1. FeSbSe [P2₁/c]: r2SCAN + spin-orbit coupling (remark: The undoped crystal's own electrons and holes change the coefficient by 10 μV/K or more up to 10¹⁹ per cm³ at 600 K and up to 10²⁰ at 900 K, and the second set's often at heavier doping and lower temperature too. Those values, of which some even have their sign reversed, hang on the gap, and on giving electrons and holes the same relaxation time. r2SCAN usually makes a gap too narrow) undoped electrical conductivity over relaxation time along the best-conducting direction at 600 K 0.022 ×10¹⁸ per Ω m s, undoped electrical conductivity over relaxation time along the best-conducting direction at 900 K 0.33 ×10¹⁸ per Ω m s, electrical conductivity divided by relaxation time (undoped, second-best conducting axis, 600 K) 0.018 ×10¹⁸ per Ω m s, electrical conductivity divided by relaxation time (undoped, second-best conducting axis, 900 K) 0.28 ×10¹⁸ per Ω m s, smallest principal value of intrinsic σ/τ at 600 K 0.015 ×10¹⁸ per Ω m s, smallest principal value of intrinsic σ/τ at 900 K 0.26 ×10¹⁸ per Ω m s